Simulation summary

When the Sb_Sn defect in Nb₆IrSn (Pm3̄) (1 out of 4) is calculated with LAK (remark: doubtful: it includes the strain energy of another functional's geometry), the substitution energy is -0.2 eV.
When LiMoP2O7 (P21) is calculated with r2SCAN+U and HSE06 (remark: signs depend on the cell's orientation), the piezoelectric strain coefficient (d14) is -1.3 pC/N, the piezoelectric strain coefficient (d16) is -0.8 pC/N, the piezoelectric strain coefficient (d21) is 0.1 pC/N, the piezoelectric strain coefficient (d22) is -0.1 pC/N, the piezoelectric strain coefficient (d23) is -2.5 pC/N and the piezoelectric strain coefficient (d25) is -1.1 pC/N.
When Zr₆Rh₅Zn (Immm) is calculated with r²SCAN, the colour CIELAB (L*) is 76, the colour CIELAB (a*) is 5, the colour CIELAB (b*) is 11 and the colour CIELAB (C*) is 12.
We ran DFT-LDA on ScCu₇O₁₂ (Im3̄) ((110) biaxial strain, ε = +3%) and found that its density of states within about 0.4 eV of the Fermi level is 0.493 states/eV per atom.
When MgLi₂SiSe₄ (I4̄2m) is calculated with r²SCAN, the volume is 23 Å³/atom.
We ran r²SCAN on SrCaPd₂Ga₄ (Amm2) and found that its elastic constant (C44) is 18.8 GPa, its elastic constant (C55) is 18.2 GPa and its elastic constant (C66) is 50.6 GPa.
When the Se_O defect (site 7 of 9) in La₄LuScO₉ (Cm) (1 out of 18) is calculated with mBEEF, the calculated widest gap near the Fermi level is 3.524 eV and the calculated gap between filled and empty levels is 3.524 eV.
We ran r2SCAN+rVV10 on Sr2Y3Te6 (C2/m) and found that its elastic constant (C44) is 31.5 GPa, its elastic constant (C55) is 32.2 GPa, its elastic constant (C66) is 26.2 GPa, its elastic constant (C15) is -14.4 GPa, its elastic constant (C25) is 12.6 GPa and its elastic constant (C35) is -0.8 GPa.
When BaNi2F6 (P-31m) is calculated with r2SCAN+U, the highest phonon frequency is 486 cm-1 and the highest longitudinal phonon frequency at gamma is 486 cm-1.
When FeTh₂Se₅ (C2/c) (300 K) is calculated with r²SCAN, the lattice thermal conductivity (a) is 1.2 W/(m K), the lattice thermal conductivity (b) is 1.0 W/(m K) and the lattice thermal conductivity (c) is 1.5 W/(m K).
We ran GGA-PBEsol on MgYAuGa (F4̄3m) ([110] axis strained uniaxially by +2%) and found that its lowest optical phonon at the zone centre (negative if imaginary) is 82.29 cm⁻¹.
We ran rev-vdW-DF2 on 4Hc-TaSe₂ (P6₃mc) and found that its density of states within about 0.4 eV of the Fermi level is 0.676 states/eV per atom.
We ran r²SCAN on Zr2IrP (P21/m) and found that its states at Fermi level with spin-orbit coupling is 0.59 per eV per atom and its cohesive energy with spin-orbit coupling is 6.44 eV/atom.
When Y₂Mg₃In₃ (Pmmm) is calculated with r²SCAN, the shear modulus is 37.7 GPa, the Young's modulus is 92.1 GPa, the Poisson ratio is 0.22, the density is 5.12 g/cm³, the hydrostatic bulk modulus is 54.9 GPa and the universal anisotropy index is 0.70.
When Ba₂CeBe₂As₄ (C2/m) is calculated with r2SCAN+rVV10, the energy above hull is 29 meV/atom, the cohesive energy is 4.29 eV/atom and the density is 5.49 g/cm³.
We ran r²SCAN on NbWPd₆ (Pmm2) and found that its volume is 15 Å³/atom.